Rh2HfLa (P4/mmm) | r2SCAN | bandgap calculated with spin–orbit coupling (SOC): 0.00 eV
SnSr2As2 (P4/mbm) | HSE06 | bandgap calculated with spin–orbit coupling (SOC): 0.00 eV